Calculated properties

When InB3O6 (011) (Ibam, No. 72) is calculated with r2SCAN, the surface energy is 0.4 J/m2.
We ran r2SCAN+rVV10 on Sc3N2S (10-13) (P-3m1, No. 164) and found that its surface energy is 1.5 J/m2.
When YbRh2Ge2 (102) (P4/nmm, No. 129) is calculated with PBEsol, the surface energy is 1.4 J/m2.
When the (001) surface of V2SiO5 (I41/amd) is calculated with r2SCAN, the surface energy is 1.4 J/m2.
When Ni3CdZn4 (301) (I-42m, No. 121) (treated as non-magnetic) is calculated with r2SCAN+rVV10 (remark: perhaps lowered by a distortion), the surface energy is 0.3 J/m2.
When YCu16Zn7AlSi7Te32 (11-1) (Cm, No. 8) is calculated with r2SCAN, the surface energy is 0.4 J/m2.
We ran vdW-DF-C09 on Ru5Rh (10-10) (R32, No. 155) (d_slab = 6.7 Å) (remark: doubtful: it includes the strain energy of another functional's geometry) and found that its surface energy is 4.0 J/m2.
When the (01-12) surface of Bi2AsS (R-3m) is calculated with r2SCAN+rVV10, the surface energy is 0.3 J/m2.